Calculations on orthorhombic Ga5As3S3 [Pmm2, No. 25] with r²SCAN+SOC yield an intrinsic thermopower at 900 K with a scattering rate proportional to the density of states of -545 uV/K. With r2SCAN meta-GGA, we obtain for zinc-blende ZnS (110) (ZnS-terminated, with ZnS beneath) a Δz of surface Zn (positive away from the slab center) of -0.43 Å and a Δz of surface S (positive away from the slab center) of 0.12 Å. With r2SCAN meta-GGA, we obtain for olivine-type LiInSiO4 an oxygen 2p occupation number per atom of 5.1 and a DOS-weighted average of E − E_VBM over occupied O 2p states of -2.18 eV. With r²SCAN+rVV10 shifted to the HSE06 gap, we obtain for K3NaPa2Te6 [C2/m] a refractive index at 589 nm normal to the ab plane of 2.29, a refractive index at 589 nm for light polarized along b of 2.44 and a n (E ∥ a, λ = 589 nm) of 2.45. With r²SCAN+rVV10 shifted to the HSE06 gap, we obtain for rhombohedral Na2BaPbBr6 [R3, No. 146] a n(0) of 1.86, an ε_inf of 3.47, a n at 589 nm of 1.92, a long-wavelength Δn of 0.026, a birefringence at 589 nm of 0.029 and an Abbe value of 22. Calculations on CoMn3O8 [R-3m] with r²SCAN+U shifted to the HSE06 gap yield a n(0) of 2.56, an ε_inf of 6.58, a n at 589 nm of 2.79, a long-wavelength Δn of 0.073, a birefringence at 589 nm of 0.148 and a direct absorption onset at α = 1 μm⁻¹ of 2.70 eV. Calculations on tetragonal Ta2Si3C4Ge [I-4m2, No. 119] (biaxial ε∥ = -3%, (110) plane) with r2SCAN meta-GGA yield a DOS near EF (about ±0.2 eV) of 0.540 states/eV per atom and a mean biaxial stress (tension positive) of -7.504 GPa. With r²SCAN+SOC, we obtain for tetragonal iron trialuminide [P42/mnm, No. 136] (remark: The undoped crystal's own electrons and holes change the coefficient by 10 μV/K or more up to 10¹⁸ per cm³ at 300 K, up to 10¹⁹ at 600 K and up to 10²⁰ at 900 K, and the second set's often at heavier doping and lower temperature too. Those values hang on the gap, and on giving electrons and holes the same relaxation time. HSE06 gives these bands a gap of 0.65 eV) a Seebeck coefficient at zero doping and T = 300 K of 181 uV/K, a Seebeck coefficient at zero doping and T = 600 K of 125 uV/K and a Seebeck coefficient at zero doping and T = 900 K of 87 uV/K. With DFT (PBEsol), we obtain for hexagonal TiWFe3Be [P63mc, No. 186] (remark: the magnetic order is undecided) a maximum magnetic moment on an individual atom of 1.32 Bohr magnetons, a spontaneous magnetization of 0.00 T, a magnitude of the spin polarisation P at the Fermi energy of 0.00 % and a ferromagnetic stabilization energy relative to the lowest competing magnetic order of -2 meV per magnetic atom. Calculations on tetragonal YFeCd5 [P4/mmm, No. 123] (biaxial ε∥ = -1.6%, (110) plane) with DFT (PBEsol) (remark: not the ground state) yield a cell parameter a of 4.634 Å, a c of 6.895 Å, a ρ of 7.933 g/cm^3, a nearest-neighbor distance averaged over all atoms of 2.817 Å, a smallest first-neighbour distance of cadmium of 2.708 Å and a distance from Cd to its farthest first-shell neighbor of 3.332 Å. With HSE06 hybrid DFT, we obtain for monoclinic MgGaAlS3Se [Cc, No. 9] a ρ of 3.048 g/cm^3, a nearest-neighbor distance averaged over all atoms of 2.288 Å, a cell parameter a of 10.56 Å, a cell parameter along the b axis of 7.893 Å, a c of 7.744 Å and a conventional unit cell angle β of 90.91 deg. Calculations on monoclinic V2O(BO3) [P21/c, No. 14] with r²SCAN+U yield a d ln M/d ln V of 0.26 and a B of 166 GPa. Calculations on tetragonal ZnIn2SnSb4 (110) [I-42m, No. 121] (ZnSnSb2-terminated, with Sb beneath, from the bulk band edges) with r²SCAN+rVV10 yield a VBM depth below vacuum of 4.74 eV. Calculations on rhombohedral Cs3InU3S8 [R-3m, No. 166] with r²SCAN+rVV10 yield a magnetic moment per atom of 0.52 μB/atom. With HSE06+SOC, we obtain for holes in Sr2Sb2O2Se3 [C2/m] a maximum PF/τ at room temperature with a Seebeck coefficient of at least 100 μV/K in magnitude of 4.5 ×10¹⁰ W/(m K² s) and a maximum PF/τ at 600 K with a Seebeck coefficient of at least 100 μV/K in magnitude of 24 ×10¹⁰ W/(m K² s). Calculations on TaNb14Pt [Cmmm] with r2SCAN meta-GGA yield a Fermi-level density of states g(EF) in the presence of SOC of 1.04 per eV per atom and a binding energy per atom relative to free atoms (SOC included) of 6.47 eV atom⁻¹. With DFT (PBEsol), we obtain for Ti5Sn2H8 [P4/mmm] a calculated E_gap of 0.00 eV. With r²SCAN+rVV10, we obtain for Ga (010) bonded to KBr (001) (remark: this method failed a lab check: a work of adhesion's change between two substrates) an ideal work of separation of 0.20 J m-2, a W_adh (upper limit 2 × metal surface energy) of 0.20 J m-2 and a contact angle of 148 deg. With PBEsol+DMFT, we obtain for monoclinic Co2Cu4Al [C2/m, No. 12] (biaxial ε∥ = -3%, (001) plane) a highest long-lived on-site d-electron moment in the paramagnetic (PM) phase of 0.388 Bohr magnetons, a largest unscreened (instantaneous) d-shell local moment of 1.441 Bohr magnetons and a quasiparticle mass enhancement of 1.536. Calculations on tetragonal Ru2MoGe [P4/mmm, No. 123] with r2SCAN meta-GGA yield a calculated E_gap of 0.00 eV. Calculations on ScMoB2 [Amm2] with r2SCAN meta-GGA yield a single-crystal elastic constant C11 of 473 GPa, a single-crystal elastic constant C12 of 110 GPa, a single-crystal elastic constant C13 of 115 GPa, a single-crystal elastic constant C22 of 433 GPa, a single-crystal elastic constant C23 of 116 GPa and a single-crystal elastic constant C33 of 294 GPa. Calculations on V2MoSe2S4 [P3m1] with r²SCAN+rVV10 yield a magnetic moment per atom of 0.00 μB/atom. Calculations on tetragonal MoPt8 [I4/mmm, No. 139] with r2SCAN meta-GGA yield a Fermi-level density of states g(EF) in the presence of SOC of 0.98 per eV per atom. With r²SCAN+rVV10, we obtain for La4PdPTe2 [P2/m] a single-crystal elastic constant C46 of 8.9 GPa. With r2SCAN meta-GGA, we obtain for monoclinic molybdenum diphosphide [C2/m, No. 12] a mean Bader basin volume V_Bader of Mo of 12.7 Å^3 and a mean Bader basin volume V_Bader of P of 15.6 Å^3. Calculations on triclinic neodymium orthoborate [P-1, No. 2] (at T = 600 K) with r2SCAN meta-GGA yield a lattice thermal conductivity along the a axis within a single 100 nm grain of 1.4 W/m·K, a lattice thermal conductivity along the b axis within a single 100 nm grain of 1.4 W/m·K and a lattice thermal conductivity along the c axis within a single 100 nm grain of 1.5 W/m·K. With r2SCAN meta-GGA, we obtain for MgCu2-type YNi2 (111) (terminated by a half layer of Ni, with Y beneath) a surface energy of 1.68 J m-2. Calculations on trigonal Y2Rh3PdIn2 [P3m1, No. 156] with r2SCAN meta-GGA yield a L* value of 80, a color coordinate a* of -1, a CIE 1976 b* coordinate of 4 and a CIELAB chroma of 4. With r²SCAN+U, we obtain for orthorhombic NaCoF3 [Pnma, No. 62] (at T = 300 K) a cutoff frequency for 50% of the phonon heat transport in 100 nm grains of 74 cm⁻¹ and a cutoff frequency for 90% of the phonon heat transport in 100 nm grains of 338 cm⁻¹. Calculations on Sb2F13 [P-1] with r²SCAN+rVV10 yield a magnetic moment per atom of 0.07 μB/atom. With r²SCAN with HSE06 band edges, we obtain for Zn on Al's site in ZnAl2S4 [Fd-3m] (remark: further charges may be stable) a charge-state transition level (0/-1) referenced to the VBM of 0.76 eV and a charge-state transition level (0/-1) under the CBM of 2.68 eV. With r2SCAN meta-GGA, we obtain for triclinic MgPd7Au4 [P-1, No. 2] a plasma energy of 4.16 eV, an rms band velocity at the Fermi level of 4.64 ×10⁵ m/s, a resistivity–mean free path product (ρλ) of 15.9 ×10⁻¹⁶ Ω m², a smallest intraband plasma frequency of 3.59 eV, a highest plasma frequency ωp in any direction of 4.81 eV and a ρ0λ along the best axis of 13.0 ×10⁻¹⁶ Ω m².